CrMnRu4Ga2 (space group P4/mmm) was studied in DFT (r2SCAN), where its distance to the convex hull equals 0.0 meV atom⁻¹, its cohesive energy per atom equals 4.98 eV atom⁻¹, its density of states at the Fermi level equals 0.74 per eV per atom, its bare linear specific-heat coefficient γ_b equals 13.92 mJ/(mol K²) and its mass per unit volume equals 10.18 g/cm3. Within DFT (r2SCAN), Ba2AuGa3 (space group Fmmm) is found to have a distance to the convex hull of 47 meV atom⁻¹, a cohesive energy per atom of 3.28 eV atom⁻¹, a density of states at the Fermi level of 0.57 per eV per atom, a bare linear specific-heat coefficient γ_b of 8.10 mJ/(mol K²), a mass per unit volume of 6.57 g/cm3 and an E_form (SOC) of -0.617 eV atom⁻¹. Within r2SCAN+rVV10, AuZnBi (space group R-3m) is found to have a distance to the convex hull of 110 meV atom⁻¹, a cohesive energy per atom of 2.72 eV atom⁻¹, a density of states at the Fermi level of 0.41 per eV per atom, a bare linear specific-heat coefficient γ_b of 2.88 mJ/(mol K²), a mass per unit volume of 11.37 g/cm3 and an E_form (SOC) of -0.053 eV atom⁻¹. Within DFT (r2SCAN), Ba2DyCu4O8 (space group Cmmm) is found to have a distance to the convex hull of 0.0 meV atom⁻¹, a density of states at the Fermi level of 0.15 per eV per atom, a bare linear specific-heat coefficient γ_b of 5.2 mJ/(mol K²), a mass per unit volume of 6.76 g/cm3 and a total moment (4f moments not included) of 0.00 μB per formula unit. Pd6Si2B (space group P-62m) was studied in DFT (r2SCAN), where its distance to the convex hull equals 57 meV atom⁻¹, its cohesive energy per atom equals 4.95 eV atom⁻¹, its density of states at the Fermi level equals 0.33 per eV per atom, its bare linear specific-heat coefficient γ_b equals 6.93 mJ/(mol K²) and its mass per unit volume equals 9.88 g/cm3. Measurements on CuAlSe2 (chalcopyrite, I-42d) find a density of 4.7 g/cm³. Within DFT (r2SCAN), copper aluminum diselenide (CuAlSe2) (space group R3m) is found to have a distance to the convex hull of 99 meV atom⁻¹, a cohesive energy per atom of 3.79 eV atom⁻¹, a density of states at the Fermi level of 0.04 per eV per atom, a bare linear specific-heat coefficient γ_b of 0.40 mJ/(mol K²) and a mass per unit volume of 4.72 g/cm3. MnCu6Au12 (space group R-3) was studied in DFT (r2SCAN), where its distance to the convex hull equals 27 meV atom⁻¹, its cohesive energy per atom equals 3.62 eV atom⁻¹, its density of states at the Fermi level equals 0.26 per eV per atom, its bare linear specific-heat coefficient γ_b equals 11.8 mJ/(mol K²), its mass per unit volume equals 15.64 g/cm3 and its E_form (SOC) equals -0.076 eV atom⁻¹. GdCuAl (space group P-62m) was studied in DFT (r2SCAN), where its distance to the convex hull equals 0.0 meV atom⁻¹, its cohesive energy per atom equals 4.28 eV atom⁻¹, its density of states at the Fermi level equals 0.51 per eV per atom, its bare linear specific-heat coefficient γ_b equals 3.60 mJ/(mol K²) and its mass per unit volume equals 7.11 g/cm3. LaSbS (space group P4/nmm) was studied in r2SCAN+rVV10, where its distance to the convex hull equals 0.0 meV atom⁻¹, its cohesive energy per atom equals 5.21 eV atom⁻¹, its density of states at the Fermi level equals 0.09 per eV per atom, its bare linear specific-heat coefficient γ_b equals 0.63 mJ/(mol K²), its mass per unit volume equals 6.16 g/cm3 and its E_form (SOC) equals -1.848 eV atom⁻¹. Mg6Au5 (space group Immm) was studied in DFT (r2SCAN), where its distance to the convex hull equals 19 meV atom⁻¹, its cohesive energy per atom equals 3.06 eV atom⁻¹, its density of states at the Fermi level equals 0.30 per eV per atom, its bare linear specific-heat coefficient γ_b equals 7.7 mJ/(mol K²), its mass per unit volume equals 9.16 g/cm3 and its E_form (SOC) equals -0.577 eV atom⁻¹. La6MgCu2 (space group Immm) was studied in DFT (r2SCAN), where its distance to the convex hull equals 39 meV atom⁻¹, its cohesive energy per atom equals 3.74 eV atom⁻¹, its density of states at the Fermi level equals 1.07 per eV per atom, its bare linear specific-heat coefficient γ_b equals 22.68 mJ/(mol K²) and its mass per unit volume equals 5.81 g/cm3. Within DFT (r2SCAN), LaTi2Fe9 (space group R-3m) is found to have a distance to the convex hull of 70 meV atom⁻¹, a cohesive energy per atom of 4.65 eV atom⁻¹, a density of states at the Fermi level of 0.56 per eV per atom, a bare linear specific-heat coefficient γ_b of 15.8 mJ/(mol K²) and a mass per unit volume of 7.11 g/cm3. Within DFT (r2SCAN), Ti2Ga3 (space group Fdd2) is found to have a distance to the convex hull of 8 meV atom⁻¹, a cohesive energy per atom of 4.08 eV atom⁻¹, a density of states at the Fermi level of 0.49 per eV per atom, a bare linear specific-heat coefficient γ_b of 5.75 mJ/(mol K²) and a mass per unit volume of 6.51 g/cm3. Cr2NbSe6 (space group C2/m) was studied in r2SCAN+rVV10, where its distance to the convex hull equals 49 meV atom⁻¹, its cohesive energy per atom equals 4.16 eV atom⁻¹, its density of states at the Fermi level equals 0.34 per eV per atom, its bare linear specific-heat coefficient γ_b equals 7.29 mJ/(mol K²) and its mass per unit volume equals 5.66 g/cm3. Within DFT (r2SCAN), MgAuIn (space group F-43m) is found to have a distance to the convex hull of 0.0 meV atom⁻¹, a cohesive energy per atom of 2.97 eV atom⁻¹, a density of states at the Fermi level of 0.38 per eV per atom, a bare linear specific-heat coefficient γ_b of 2.67 mJ/(mol K²), a mass per unit volume of 8.31 g/cm3 and an E_form (SOC) of -0.484 eV atom⁻¹. Within DFT (r2SCAN), LaMg4Ir (space group Pmma) is found to have a distance to the convex hull of 9 meV atom⁻¹, a cohesive energy per atom of 3.32 eV atom⁻¹, a density of states at the Fermi level of 0.50 per eV per atom, a bare linear specific-heat coefficient γ_b of 7.02 mJ/(mol K²), a mass per unit volume of 5.08 g/cm3 and an E_form (SOC) of -0.330 eV atom⁻¹. Within DFT (r2SCAN), Li3Sc2US6 (space group C2/m) is found to have a distance to the convex hull of 33 meV atom⁻¹, a cohesive energy per atom of 4.91 eV atom⁻¹, a density of states at the Fermi level of 0.08 per eV per atom, a bare linear specific-heat coefficient γ_b of 2.2 mJ/(mol K²), a mass per unit volume of 3.90 g/cm3 and an E_form (SOC) of -1.904 eV atom⁻¹. Within DFT (r2SCAN), Ta4Cr (space group I4/m) is found to have a distance to the convex hull of 69 meV atom⁻¹, a cohesive energy per atom of 7.00 eV atom⁻¹, a density of states at the Fermi level of 1.05 per eV per atom, a bare linear specific-heat coefficient γ_b of 12.35 mJ/(mol K²), a mass per unit volume of 15.34 g/cm3 and an E_form (SOC) of 0.053 eV atom⁻¹. RuCu3Al4 (space group P4/mmm) was studied in DFT (r2SCAN), where its distance to the convex hull equals 58 meV atom⁻¹, its cohesive energy per atom equals 4.42 eV atom⁻¹, its density of states at the Fermi level equals 0.35 per eV per atom, its bare linear specific-heat coefficient γ_b equals 6.72 mJ/(mol K²) and its mass per unit volume equals 6.40 g/cm3. Sr2NiNbO6 (space group I4/m) was studied in r2SCAN+U, where its distance to the convex hull equals 8 meV atom⁻¹, its density of states at the Fermi level equals 0.09 per eV per atom, its bare linear specific-heat coefficient γ_b equals 2.2 mJ/(mol K²) and its mass per unit volume equals 5.82 g/cm3. Within DFT (r2SCAN), ZrAu6Ga (space group C2/m) is found to have a distance to the convex hull of 64 meV atom⁻¹, a cohesive energy per atom of 3.92 eV atom⁻¹, a density of states at the Fermi level of 0.23 per eV per atom, a bare linear specific-heat coefficient γ_b of 4.40 mJ/(mol K²), a mass per unit volume of 15.73 g/cm3 and an E_form (SOC) of -0.299 eV atom⁻¹. Within DFT (r2SCAN), La2Pd4Ge3Bi (space group P-4m2) is found to have a distance to the convex hull of 62 meV atom⁻¹, a cohesive energy per atom of 4.62 eV atom⁻¹, a density of states at the Fermi level of 0.57 per eV per atom, a bare linear specific-heat coefficient γ_b of 13.5 mJ/(mol K²), a mass per unit volume of 9.01 g/cm3 and an E_form (SOC) of -0.789 eV atom⁻¹. RuRh5Pd2 (space group I4/mmm) was studied in DFT (r2SCAN), where its distance to the convex hull equals 45 meV atom⁻¹, its cohesive energy per atom equals 5.17 eV atom⁻¹, its density of states at the Fermi level equals 1.24 per eV per atom, its bare linear specific-heat coefficient γ_b equals 23.44 mJ/(mol K²) and its mass per unit volume equals 12.29 g/cm3. Within r2SCAN+rVV10, Tc2Cl8F (space group C2/m) is found to have a distance to the convex hull of 51 meV atom⁻¹, a cohesive energy per atom of 3.31 eV atom⁻¹, a density of states at the Fermi level of 0.63 per eV per atom, a bare linear specific-heat coefficient γ_b of 16.2 mJ/(mol K²) and a mass per unit volume of 2.95 g/cm3.